Calculated properties

| compound | symmetry | system | functional | result | measured |
|---|---|---|---|---|---|
| KCdSbCl6 | P312 | -3% biaxial strain in the (0001) plane | optPBE-vdW | lowest zone-center optical phonon frequency (negative if imaginary) 30.81 cm-1 | - |
| scandium indium fluoride (ScIn2F5) | C2/c | - | DFT (r2SCAN) | m_h* (∥ b) 0.35 m0; m* of holes at 9° from the normal to (100) 1.2 m0; effective mass of holes at 9° to the c-axis 10 m0 | - |
| iron nickel aluminum carbide (Fe2NiAlC) | P4/mmm | - | DFT-LDA | orbital magnetic moment of the most magnetic element 0.006 μ_B; isotropic Poisson ratio (VRH) 0.292; longitudinal acoustic velocity (polycrystalline average) 7.763 km s⁻¹; polycrystalline shear wave velocity 4.207 km s⁻¹; elastic Debye temperature θ_D 650.9 K | - |
| titanium oxide (Ti2O3) | Pbcn | - | r2SCAN+U | ρ 4.57 g cm⁻³ | Ti2O3 (R-3c): density = 4.585 g/cm³ (X-ray density) |
| intermetallic SrPdZn2 | R-3m | - | DFT (r2SCAN) | plasma frequency ω_p 5.56 eV; rms electron group velocity at E_F 7.61 ×10⁵ m/s; ρ_0λ product 13.2 ×10⁻¹⁶ Ω m²; plasma frequency along the direction where it is lowest 3.08 eV; maximum plasma energy ħω_p 6.45 eV; figure of merit ρλ along the optimal transport axis 10.2 ×10⁻¹⁶ Ω m² | - |
| intermetallic Ba3TiBi3 | Cmce | - | r2SCAN+rVV10 | volume per atom 41 A^3/atom | - |
| barium manganese ruthenium oxide (BaMnRuO6) | P312 | - | r2SCAN+U | B_0 99 GPa | - |
| lanthanum manganese palladium arsenide (La2MnPd3As4) | P-4m2 | - | DFT (r2SCAN) | largest sphere-integrated spin magnetic moment 3.90 μ_B | - |